First-principles data

cubic Zr₃Ni₃Sb₄ (I4̄3d, cubic)
functional: r²SCAN
volumetric mass density: 8.28 g/cm³
formation energy ΔE_cp relative to the most competing phases: 16 meV atom⁻¹
cohesive energy: 4.84 eV/atom

Ba2Pd3Si5 (Ibam)
functional: r²SCAN
volumetric mass density: 6.14 g/cm³
cohesive energy: 4.56 eV/atom
density of states at the Fermi level: 0.40 per eV per atom

rhombohedral LiBrO₃ (R3m, rhombohedral)
functional: r²SCAN
volumetric mass density: 2.73 g/cm³
cohesive energy: 2.83 eV/atom
measured: LiBrO3 (phase not stated): density = 3.62 g/cm³ (298 K, pycnometry)

NaBeP (P63/mmc)
functional: r²SCAN
volumetric mass density: 2.04 g/cm³
cohesive energy: 3.34 eV/atom

rhombohedral In(OH)₃ (R3c, rhombohedral)
functional: r2SCAN+rVV10
volumetric mass density: 4.34 g/cm³
formation energy ΔE_cp relative to the most competing phases: 43 meV atom⁻¹
cohesive energy: 3.97 eV/atom
measured: In(OH)3 (cubic, Im-3): density = 4.4 g/cm³ (298 K)

Na2BeF4 (Fddd)
functional: r²SCAN
volumetric mass density: 2.64 g/cm³
formation energy ΔE_cp relative to the most competing phases: 6 meV atom⁻¹
cohesive energy: 4.60 eV/atom
measured: Na2BeF4 (Pnma): density = 2.47 g/cm³

trigonal Ti₂V₂BeC₄ (P3m1, trigonal)
functional: LDA
volumetric mass density: 5.41 g/cm³
density of states at the Fermi level: 0.42 per eV per atom

BiAsTeSe2 (R3m)
functional: rev-vdW-DF2
volumetric mass density: 6.84 g/cm³
formation energy ΔE_cp relative to the most competing phases: 4 meV atom⁻¹

Cs2PdClF5 (I4mm)
functional: r²SCAN
volumetric mass density: 4.25 g/cm³
formation energy ΔE_cp relative to the most competing phases: 22 meV atom⁻¹
cohesive energy: 3.43 eV/atom

inverse perovskite LiBaF₃
functional: r²SCAN
volumetric mass density: 5.29 g/cm³
formation energy ΔE_cp relative to the most competing phases: -18 meV atom⁻¹
cohesive energy: 5.05 eV/atom
measured: density = 5.24 g/cm³ (single crystal)

Hf2NbTe2 (I4/mmm)
functional: vdW-DF3-opt2
volumetric mass density: 9.91 g/cm³
formation energy ΔE_cp relative to the most competing phases: -25 meV atom⁻¹
density of states at the Fermi level: 0.47 per eV per atom

cubic ZrNi₄Te (F4̄3m, cubic)
functional: r²SCAN
volumetric mass density: 9.04 g/cm³
cohesive energy: 4.62 eV/atom
density of states at the Fermi level: 0.75 per eV per atom